Calculations on Fe7Pd (I4/mmm) with SevenNet-0 (machine-learned potential) yield a unit-cell volume of 197.9 Å³ and a number of formula units Z of 2.
Calculations on Ba3BN3 (P63/m) with r²SCAN yield a unit-cell volume (Z = 2) of 302.7 Å³.